DFT results

We ran r2SCAN on trigonal CsNO₂ (P3₁21) and found that its energy gain upon hole self-trapping is 1.28 eV and its position of the hole polaron level relative to the valence band edge is 2.84 eV.
When tetragonal TiGe₂O₆ (P4₂/mnm) is calculated with r2SCAN, the energy gain upon hole self-trapping is 0.03 eV and the position of the hole polaron level relative to the valence band edge is 0.72 eV.
We ran r²SCAN+rVV10 on trigonal Rb₄Hf₂B₇N₇F₁₂ (P3̄) (remark: no self-trapped carrier was found) and found that its energy gain upon hole self-trapping is 0.00 eV.
We ran r2SCAN on rhombohedral ordered Mg₀.₈Hg₀.₂S (R3m) (remark: no self-trapped carrier was found) and found that its energy gain upon hole self-trapping is 0.00 eV.